Calculated properties

* Sn$_2$TaS$_3$Te$_3$ (space group P3m1, no. 156): optB86b-vdW density of states within about 0.2 eV of the Fermi energy 0.535 states/eV per atom
* V$_7$Pt (space group Im$\bar{3}$m, no. 229): DFT-LDA density of states within about 0.2 eV of the Fermi energy 0.839 states/eV per atom